Simulation summary

- Zr3GeC2 in P63/mmc, No. 194: r²SCAN colour parameter L* 77, a* value 0.00, CIE 1976 b* coordinate 8, C*ab 8
- Mg2Pt9Sb in P4/mmm, No. 123: r²SCAN colour parameter L* 84, a* value -1, CIE 1976 b* coordinate 3, C*ab 3
- Ti2Pd9Sb in P4/mmm: r²SCAN colour parameter L* 84, a* value -1, CIE 1976 b* coordinate 3, C*ab 3
- YZn4Ga3 in P4/mmm: r²SCAN colour parameter L* 79, a* value -3, CIE 1976 b* coordinate -2, C*ab 4
- MgZrIn2 in P4/mmm, No. 123: r²SCAN colour parameter L* 78, a* value 1, CIE 1976 b* coordinate -1, C*ab 1
- Pd5Bi2Sb2 in C2/m, No. 12: r²SCAN colour parameter L* 82, a* value 1, CIE 1976 b* coordinate 3, C*ab 4
- Mg5RhPt4 in P4/mmm, No. 123: r²SCAN colour parameter L* 86, a* value 1, CIE 1976 b* coordinate 6, C*ab 6
- Ba3AgTe2O9 in P-3m1, No. 164: r²SCAN colour parameter L* 45, a* value 4, CIE 1976 b* coordinate -5, C*ab 7
- Ba6ON2F3 in C2/m, No. 12: r²SCAN colour parameter L* 41, a* value -3, CIE 1976 b* coordinate -6, C*ab 6
- SmCuP2 in I4/mmm, No. 139: r²SCAN colour parameter L* 72, a* value 4, CIE 1976 b* coordinate 4, C*ab 6
- Y6SbP3S2 in C2/m, No. 12: r²SCAN colour parameter L* 57, a* value 0.00, CIE 1976 b* coordinate -7, C*ab 7
- Sc6Ag5Zn in Cmmm, No. 65: r²SCAN colour parameter L* 67, a* value 8, CIE 1976 b* coordinate -3, C*ab 8
- RuCuZnGa in Pmmm, No. 47: r²SCAN colour parameter L* 71, a* value 5, CIE 1976 b* coordinate 5, C*ab 7
- BaMg2Sn2 in P4/nmm, No. 129: r²SCAN colour parameter L* 77, a* value -1, CIE 1976 b* coordinate 0.00, C*ab 1
- HfPd7Sb2 in I4/mmm, No. 139: r²SCAN colour parameter L* 82, a* value -2, CIE 1976 b* coordinate 0.00, C*ab 2
- Ti6Ir7Al16 in Fm-3m, No. 225: r²SCAN colour parameter L* 81, a* value -5, CIE 1976 b* coordinate 10, C*ab 11